Computed values

Compound, Symmetry, Theory, Result, measured
K2CuTaO4, P4/mmm, DFT (r2SCAN), "electronic permittivity 4.34; lowest optical vibration at Γ 86 cm⁻¹; highest vibration at Γ, with the longitudinal shift 847 cm⁻¹; mean frequency of the polar vibrations 102 cm⁻¹", -
Cd2P3I, C2/c, DFT (r2SCAN), electronic permittivity 9.26, -
3R-silver aluminate, -, hybrid DFT (HSE06), "electronic permittivity 4.87; lowest optical vibration at Γ 95 cm⁻¹; highest vibration at Γ, with the longitudinal shift 831 cm⁻¹", -
CsVWO6, P41, DFT (r2SCAN), "electronic permittivity 4.90; lowest optical vibration 40 cm⁻¹; highest vibration at Γ, with the longitudinal shift 962 cm⁻¹; largest principal refractive index 2.28; largest principal Born charge of V 9.28 e", -
alpha-magnesium sulfate, -, DFT (r2SCAN), "electronic permittivity 2.51; lowest optical vibration 155 cm⁻¹; highest vibration at Γ, with the longitudinal shift 1301 cm⁻¹; polar coupling factor 1/ε∞ − 1/ε0 0.243", -
La2O3, Cmc21, DFT (r2SCAN), "electronic permittivity 4.43; lowest optical vibration at Γ 7 cm⁻¹; highest vibration at Γ, with the longitudinal shift 561 cm⁻¹; mean frequency of the polar vibrations 168 cm⁻¹", La2O3 (P-3m1): electronic permittivity 4 (from refractive index squared)
calcium tetrafluoroborate (Ca(BF4)2), I4/m, DFT (r2SCAN), electronic permittivity 1.75, -
Cs5Pb3F11, Ima2, DFT (r2SCAN), "electronic permittivity 2.57; lowest optical vibration at Γ 16 cm⁻¹; highest vibration at Γ, with the longitudinal shift 408 cm⁻¹; mean frequency of the polar vibrations 79 cm⁻¹", -
CsHfF5, C2/m, DFT (r2SCAN), "electronic permittivity 2.19; lowest optical vibration at Γ 49 cm⁻¹; highest vibration at Γ, with the longitudinal shift 605 cm⁻¹", -
CuPaCl6, R3, DFT (r2SCAN), "electronic permittivity 4.21; lowest optical vibration -22 cm⁻¹; highest vibration at Γ, with the longitudinal shift 326 cm⁻¹", -
CaZn2As2, P-3m1, DFT (r2SCAN), "electronic permittivity 10.83; lowest optical vibration at Γ 70 cm⁻¹; highest vibration at Γ, with the longitudinal shift 249 cm⁻¹; mean frequency of the polar vibrations 179 cm⁻¹", -
RbNbS2, P63/mmc, DFT (r2SCAN), "electronic permittivity 10.45; lowest optical vibration at Γ 51 cm⁻¹; highest vibration at Γ, with the longitudinal shift 403 cm⁻¹", -
NaCu2SbS4, I-42m, DFT (r2SCAN), "electronic permittivity 9.23; lowest optical vibration 60 cm⁻¹; highest vibration at Γ, with the longitudinal shift 356 cm⁻¹; frequency of Cu in step with its own copies 114 cm⁻¹", -
thallium tricyanomethanide (TlC4N3), R-3c, DFT (r2SCAN), "electronic permittivity 3.34; lowest optical vibration at Γ 36 cm⁻¹; highest vibration at Γ, with the longitudinal shift 2268 cm⁻¹", -
scheelite-type barium tungstate, I41/a, DFT (r2SCAN), "electronic permittivity 3.27; lowest optical vibration at Γ 62 cm⁻¹; highest vibration at Γ, with the longitudinal shift 938 cm⁻¹", -
scandium(III) selenide (Sc2Se3), R-3, DFT (r2SCAN), "electronic permittivity 8.58; lowest optical vibration 49 cm⁻¹; highest vibration at Γ, with the longitudinal shift 338 cm⁻¹; largest principal Born charge of Sc 7.24 e; largest principal refractive index 2.95", -